First-principles data

Ba(OH)₂·H₂O (space group Pmc2₁) by DFT (r2SCAN) => unit-cell volume 170.2 Å³, number of atoms in the cell 16
L12 AuCu₃ (space group Pm-3m) by DFT-PBE => unit-cell volume (4 atoms) 54.64 Å³, volume per atom 13.66 Å³
ScSn (space group Cmcm) by DFT-PBEsol => unit-cell volume 184.2 Å³, number of formula units Z 4
TiMoN₂ (space group P-6m2) by DFT (r2SCAN) => unit-cell volume 39.31 Å³, number of atoms in the cell 4
Na₂InGaS₄ (space group I-4) by SevenNet-0 (machine-learned potential) (remark: doubtful: it relaxed to a cell whose proportions differ from the given one's by over 8%) => unit-cell volume 407.3 Å³, number of formula units Z 2, volume per atom 25.46 Å³
L12 TiAl₃ by DFT-PBEsol => unit-cell volume (4 atoms) 61.60 Å³
ScCuAg (space group I4mm) by rev-vdW-DF2 => unit-cell volume (Z = 2) 101.2 Å³
Ti₂Fe₄SnC (space group P4/mmm) by PET-OMat-S (machine-learned potential) => unit-cell volume 95.11 Å³, number of atoms in the cell 8
YAu₂ (space group I4/mmm) by rev-vdW-DF2 => unit-cell volume 124.3 Å³, number of formula units Z 2
GaAlPSb (space group Pmm2) by r2SCAN+SOC => unit-cell volume (4 atoms) 97.97 Å³
KLu₂FeSe₆ (space group R-3) by hybrid DFT (HSE06) => unit-cell volume (hexagonal axes) 877.5 Å³, number of atoms in the cell 30
Sc₇Zr₃S₁₂ (space group P-3) by r2SCAN+rVV10 => unit-cell volume (Z = 1) 424.4 Å³
PdNiSi₂ (space group Pmn2₁) by PET-OMat-S (machine-learned potential) => unit-cell volume 109.1 Å³, number of atoms in the cell 8
CuV4O11 (space group Cm) by hybrid DFT (HSE06) => unit-cell volume 383.4 Å³, number of formula units Z 2
MgZnO2 (space group P3m1) by PBEsol+U => unit-cell volume (4 atoms) 45.98 Å³
ScSbO₄ (space group P2/c) by r2SCAN+rVV10 => unit-cell volume (24 atoms) 281.5 Å³